crystal, symmetry, system, theory, remark, result
Y8ZnSe4S3, R-3m, -, r2SCAN meta-GGA, -, states at the Fermi level 0.49 per eV per atom
CH2N5Rb, Pnma, -, r2SCAN+rVV10, -, field gradient Vzz (Rb) 1.88 ×10²¹ V/m²; field gradient's asymmetry (Rb) 0.64; quadrupole coupling size (Rb) 6.07 MHz; highest NQR line (Rb) 3.23 MHz; field gradient Vzz (C) 1.61 ×10²¹ V/m²; field gradient's asymmetry (C) 0.08
Bi2OS2, P4/nmm, -, r2SCAN+D4, -, energy of formation -0.8 eV/atom
CdZnSe2, Pmn21, -, r2SCAN+rVV10, -, bulk over shear modulus 2.96; longitudinal sound speed 3.96 km/s; transverse sound speed 1.91 km/s; mean sound speed 2.15 km/s; Debye temperature 218 K; minimum lattice thermal conductivity 0.50 W/(m K)
KCuCrF6, P21/c, -, r2SCAN+U, -, energy of formation -2.7 eV/atom
YAlSe3, Ama2, -, HSE06 hybrid DFT, -, calculated layer band gap 2.77 eV
Ag3ZrF7, Cm, -, r2SCAN meta-GGA, -, mean electron mass 0.71 m_e
PdNi3GeSi3, R3, "neutral V_Ni defect, periodic cell with 32 atoms", HSE06 hybrid DFT, "doubtful: the average over energy may be far from the value at the Fermi level itself, and can even change the other way", density of states within about 0.4 eV of the Fermi level 0.272 states/eV per atom